When Al3N4Sc (space group #8) is calculated with a model fitted to full electron-phonon transport (PBEsol, on bands fitted to HSE06's), the peak directionally averaged thermoelectric power factor for electrons, predicted by a model fit to full matrix elements is 15 μW/(cm K²).